Simulation summary

compound  symmetry  case  functional  remark  result
MgCdNp2O8  Cmmm  -  r2SCAN  -  calculated minimum direct energy gap 1.45 eV; calculated band-gap energy (incl. SOC) 1.16 eV
hexagonal ordered W<sub>0.75</sub>Mo<sub>0.25</sub>S<sub>2</sub>  P-6m2  at 300 kelvin  r²SCAN+rVV10  -  median free path of the heat carriers 370 nm; median group velocity v<sub>g</sub> of the heat carriers 3.0 km s⁻¹; median lifetime of heat-carrying phonons 81 ps
orthorhombic Cu<sub>5</sub>Mo  Cmmm  -  EAM (force field)  doubtful: it relaxed to a cell whose proportions differ from the given one's by over 8%; without LO-TO splitting  top zone-centre optical mode 244 1/cm
CsCeCl5  C2/c  -  r²SCAN+rVV10 shifted to the HSE06 gap  -  optical absorption edge at 1 μm⁻¹ (direct transitions only) 3.00 eV; calculated excess of the optical onset over the energy gap 0.08 eV; optical absorption edge at 10 μm⁻¹ (direct transitions only) 3.25 eV; α<sub>direct</sub> at λ = 589 nm 0.00 per μm; ideal solar cell efficiency η (thickness L = 0.5 μm, direct absorption) 4.6 %
Sr2ScPt7P3  I-4m2  -  r2SCAN  -  width of the hyperbolic region 0.00 eV; average interband contribution to Im(ε) in the 800–2500 nm range 33
tetragonal FeTaGe  P4/nmm  -  r2SCAN  -  AFM ordering temperature (T<sub>N</sub>) 1470 K; molecular-field ordering temperature 2420 K; θ<sub>CW</sub> 2240 K; bandwidth of spin-wave excitations 878 meV
LaCeAg2O2Se2  P4mm  -  r2SCAN  -  average volume of silver atoms by Bader partitioning 19.1 Å³; average volume of lanthanum atoms by Bader partitioning 19.7 Å³; average volume of cerium atoms by Bader partitioning 19.2 Å³; average volume of oxygen atoms by Bader partitioning 13.1 Å³; average volume of selenium atoms by Bader partitioning 27.8 Å³
As4Te4  P21/c  -  r²SCAN+rVV10  -  G 10 GPa; E 24 GPa